With DFT-PBEsol, we obtain for Ca2OF2 in P-3m1 an electron effective mass m* of 0.47 mₑ.
Calculations on CsAgCu2I4 in I222, orthorhombic with r²SCAN+rVV10 yield an effective hole mass parallel to b of 1.4 mₑ, a hole eff. mass (c direction) of 2.2 mₑ and an effective mass of holes in the a direction of 4.0 mₑ.
Calculations on Cu2MgAsSe4 in I-42m with DFT (r2SCAN) yield a worst-axis ρ_0λ of 61.4 ×10⁻¹⁶ Ω m².
Calculations on a Ho(10-11)/hexagonal Si3N4(10-10) stack with r²SCAN+rVV10 (remark: this method failed a lab check: work of separation) yield a work of separation of 3.55 J/m^2.